CaYFe2O5 (P4/mmm, no. 123)
functional: HSE06 hybrid DFT
compression modulus: 149 GPa

Nb8Ni3Au (C2/m, no. 12)
functional: MACE-MPA-0 (machine-learned potential)
compression modulus: 192 GPa

La2Al2SeS3 (Cm)
functional: PET-OMat-S+D3(BJ) (machine-learned potential)
compression modulus: 68 GPa

NaCaLuH6 (P-6, no. 174)
functional: r2SCAN meta-GGA
compression modulus: 52 GPa

Ba2CaP2 (P21/c)
functional: r2SCAN+rVV10
compression modulus: 36 GPa

Sr3Pd2Cu3 (Cmcm, no. 63)
functional: r2SCAN meta-GGA
compression modulus: 47 GPa

SrNi(SO4)2 (R-3, no. 148)
functional: r2SCAN+U
compression modulus: 69 GPa

NbMo4N3 (C2/m, no. 12)
functional: r2SCAN meta-GGA
compression modulus: 301 GPa

La2MoC2 (P4_2/mnm, no. 136)
functional: r2SCAN meta-GGA
compression modulus: 114 GPa

MgSnAsP (I212121)
functional: r2SCAN+rVV10
compression modulus: 59 GPa

DyFeGe2 (P2_1/m, no. 11)
functional: r2SCAN meta-GGA
compression modulus: 95 GPa

YHfCu4Al2 (P-6m2, no. 187)
functional: MACE-MPA-0 (machine-learned potential)
compression modulus: 99 GPa

Na2Cd3F8 (R-3m, no. 166)
functional: r2SCAN meta-GGA
compression modulus: 41 GPa

CrPO4 (Pnma, no. 62)
functional: r2SCAN+U
compression modulus: 131 GPa

Sr2AgSc2Ge2VO12 (Ibca, no. 73)
functional: r2SCAN meta-GGA
compression modulus: 118 GPa

Ru3Co2Ni2 (R-3m)
functional: MACE-MPA-0 (machine-learned potential)
compression modulus: 245 GPa

MoSBr (F-43m)
functional: r2SCAN+rVV10
compression modulus: 64 GPa

Li2CaTiO4 (I-42m)
functional: BEEF-vdW
compression modulus: 72 GPa

Fe3Ta2Mo2O12 (P1)
functional: r2SCAN+U
compression modulus: 149 GPa

Al5P3As2 (Imm2, no. 44)
functional: PET-OMAD-S (machine-learned potential)
compression modulus: 77 GPa

In2Ga2BSb5 (I-4m2)
functional: DFT (PBEsol)
compression modulus: 53 GPa

ErZr3Ir2 (Pmc2_1, no. 26)
functional: r2SCAN meta-GGA
compression modulus: 126 GPa

Rb2CaMgSb2 (I4mm, no. 107)
functional: PET-MAD-S 1.6 (machine-learned potential)
compression modulus: 21 GPa

InSnO2 (R-3m, no. 166)
functional: r2SCAN meta-GGA
compression modulus: 121 GPa

Cs4FeO4 (P2_1/c, no. 14)
functional: r2SCAN+U
compression modulus: 24 GPa

YMoN3 (C2/c, no. 15)
functional: r2SCAN meta-GGA
compression modulus: 60 GPa

Ca2OI2 (Ibam, no. 72)
functional: r2SCAN+rVV10
compression modulus: 20 GPa

WPd6In (P4/mmm, no. 123)
functional: r2SCAN meta-GGA
compression modulus: 190 GPa

Ta7Cr (I4/mmm, no. 139)
functional: MACE-MPA-0 (machine-learned potential)
compression modulus: 212 GPa

K3SiTe3 (C2/m)
functional: r2SCAN meta-GGA
compression modulus: 16 GPa

Na2ThBr6 (P-31m, no. 162)
functional: BEEF-vdW
compression modulus: 10 GPa

TaAlB (Cmcm)
functional: r2SCAN meta-GGA
compression modulus: 207 GPa